DFT results

Ba₂KNPo (space group No. 123) was studied in r2SCAN+rVV10, where its density equals 5.50 g/cm³, its energy above competing phases equals 129 meV/atom, its cohesive energy equals 3.46 eV/atom and its states at Fermi level equals 0.29 per eV per atom.

Within DFT-PBE, ZnRbSb (space group No. 187) is found to have a density of 4.33 g/cm³ and a cohesive energy of 1.92 eV/atom.

MgCa₂P₂ (space group No. 36) was studied in DFT-r2SCAN, where its density equals 2.34 g/cm³, its energy above competing phases equals -9 meV/atom and its cohesive energy equals 3.78 eV/atom.

Mn₃CaGeO₈ (space group No. 8) was studied in r2SCAN+U, where its density equals 4.67 g/cm³ and its energy above competing phases equals 22 meV/atom.

Within r2SCAN+rVV10, PdP₈ (space group No. 12) is found to have a density of 3.41 g/cm³, an energy above competing phases of 79 meV/atom and a cohesive energy of 3.73 eV/atom.

Within DFT-r2SCAN, B2 PtSc (spin polarisation off) is found to have a density of 11.25 g/cm³, a cohesive energy of 6.16 eV/atom and a states at Fermi level of 0.543 per eV per atom.

Ti2ZnB2 (space group P-6m2) was studied in DFT-PBE, where its density equals 5.02 g/cm³, its energy above competing phases equals 71 meV/atom, its cohesive energy equals 5.49 eV/atom and its states at Fermi level equals 0.66 per eV per atom.

TiOBr₂ (space group No. 44) was studied in r2SCAN+D4, where its density equals 4.16 g/cm³ and its energy above competing phases equals 110 meV/atom. In experiments on TiOBr2 (phase not stated), the density is 3.42 g/cm³ (293 K).

Within DFT-r2SCAN, HgOs (space group No. 123) is found to have a density of 18.68 g/cm³, an energy above competing phases of 1148 meV/atom, a cohesive energy of 3.14 eV/atom and a states at Fermi level of 0.54 per eV per atom.

Within r2SCAN+rVV10, L21 AlMnRh₂ is found to have a density of 8.87 g/cm³, an energy above competing phases of -12 meV/atom, a cohesive energy of 5.55 eV/atom and a states at Fermi level of 0.47 per eV per atom.

Within r2SCAN+rVV10, TlAcLa₂ (space group No. 123) is found to have a density of 8.77 g/cm³, a cohesive energy of 3.95 eV/atom and a states at Fermi level of 1.051 per eV per atom.

Within r2SCAN+rVV10, Ga₃LiNa₂I₁₂ (space group No. 82) is found to have a density of 3.94 g/cm³, an energy above competing phases of 33 meV/atom and a cohesive energy of 2.52 eV/atom.

Within r2SCAN+U, KTiF4 (space group P4/mmm) is found to have a density of 2.68 g/cm³.

Within r2SCAN+U, V₃O₄ (space group No. 74) is found to have a density of 4.75 g/cm³, an energy above competing phases of 24 meV/atom and a states at Fermi level of 0.34 per eV per atom.

Within DFT-r2SCAN, Mg2RhP (space group P63/mmc) is found to have a density of 4.80 g/cm³, an energy above competing phases of 342 meV/atom, a cohesive energy of 3.45 eV/atom and a states at Fermi level of 0.18 per eV per atom.

K₈Cr₄UO₂₄N₂ (space group No. 2) was studied in DFT-r2SCAN, where its density equals 3.12 g/cm³, its energy above competing phases equals -18 meV/atom and its cohesive energy equals 4.63 eV/atom.